Calculated properties

Calculations on Sc₃N₂ (No. 164) with DFT (r2SCAN) yield a mean on site force constant (Sc) of 197 N/m and a mean on site force constant (N) of 184 N/m.
With DFT (r2SCAN), we obtain for Nb₆NaO₁₅F (No. 38) an energy above hull of 54 meV/atom, a cohesive energy of 6.47 eV/atom and a density of 4.70 g/cm³.
With DFT (r2SCAN), we obtain for Ag₂Ca₅Ge (No. 140) a plasma frequency of 1.94 eV, a rms Fermi velocity of 3.19 ×10⁵ m/s, a resistivity times mean free path of 45.5 ×10⁻¹⁶ Ω m², a lowest plasma frequency of 1.92 eV, a highest plasma frequency of 1.97 eV and a resistivity times mean free path along best axis of 44.7 ×10⁻¹⁶ Ω m².
Calculations on Bi₃Eu₂SrNa₃ (No. 38) with r2SCAN+rVV10 yield a volume of 32.1 Å³/atom.